{"compound": "SiAs4S8", "space_group": "F-43m", "method": "r2SCAN+rVV10", "mass per unit volume [g/cc]": 3.42, "decomposition energy ΔEd (compound minus competing phases) [meV per atom]": 80, "E_coh per atom [eV/atom]": 3.43}